{"compound": "Ba1 Ce1 K1 O6 Pa1", "space_group": "F-43m, no. 216", "method": "HSE06", "theoretical energy gap [eV]": 4.12}
{"compound": "2H-Si₀.₅Ge₀.₅", "method": "LDA", "K0 [GPa]": 86}
{"compound": "Bi1 Pt1 Tm1", "space_group": "F-43m, no. 216", "method": "r2SCAN", "remark": "4f moments left out", "magnetic moment per atom [μB/atom]": 0.00}
{"compound": "Al2 In1 P3", "space_group": "Imm2, no. 44", "method": "GFN1-xTB (tight binding)", "atomic volume [Å³/atom]": 23.0}
{"compound": "sodium tetrahydroxyborate (NaH₄BO₄)", "space_group": "C2, no. 5", "method": "r2SCAN", "formation enthalpy [eV atom⁻¹]": -1.58, "observed": "NaH4BO4 (P-1): formation enthalpy -378 kcal/mol (298 K)"}
{"compound": "GdRu4Sn4Sb2", "space_group": "I-42m", "method": "r2SCAN", "density ρ [g/cc]": 9.19, "decomposition energy ΔEd (compound minus competing phases) [meV atom⁻¹]": -4, "atomization energy per atom [eV atom⁻¹]": 4.68, "N(EF) [per eV per atom]": 0.31}
{"compound": "ordered Hg₀.₅Cd₀.₅S", "space_group": "R-3m, no. 166", "method": "r2SCAN+rVV10", "atomic volume [Å³/atom]": 25.9}
{"compound": "Ag1 Cu3 I4", "space_group": "P-43m, no. 215", "method": "PBE", "atomic volume [Å³/atom]": 30.4}